Calculated properties

crystal  symmetry  functional  result
cubic LiTl2YF6  Fm-3m  r2SCAN+rVV10  conventional cell volume (Z = 4) 603.2 Å³
hexagonal ordered ScIn0.5Ga0.5O3  P-6m2  MACE-MPA-0+D3(BJ) (machine-learned potential)  conventional cell volume 121.9 Å³; number of atoms in the cell 10
cubic Cs2LaGaCl6  Fm-3m  r2SCAN+rVV10  conventional cell volume 1407 Å³; number of formula units Z 4
Cs2ThBr4F2  C2/m  r2SCAN+rVV10  conventional cell volume 598.9 Å³; number of atoms in the cell 18